First-principles data

Crystal & Symmetry & Functional & Result \\
\hline
KHgSn & C2/m & r2SCAN+rVV10 & unit cell volume 359.4 Å³; number of atoms in the cell 12 \\
tetragonal CuRh$_2$W & I4/mmm & r²SCAN & unit cell volume (Z = 2) 109.6 Å³ \\
KScZr2O6 & P4/mmm & r²SCAN & unit cell volume 134.9 Å³; number of formula units Z 1 \\
Cs2RbEuCl6 & R-3m & r2SCAN+rVV10 & unit cell volume (hexagonal axes, Z = 3) 1144 Å³ \\
tetragonal CuAgTi$_2$ & P4mm & GGA-PBE & unit cell volume 63.30 Å³; number of atoms in the cell 4 \\
SrAuZn2Si & Fmm2 & PET-OMat-S (machine-learned potential) & unit cell volume (Z = 4) 409.3 Å³; volume per atom 20.47 Å³ \\
hexagonal ZnNi$_6$Ti & P$\bar{6}$m2 & r²SCAN & unit cell volume 90.00 Å³; number of atoms in the cell 8 \\
tetragonal Al$_2$Ru$_4$NbTi & P4/mmm & AM05 & unit cell volume 111.6 Å³; number of formula units Z 1 \\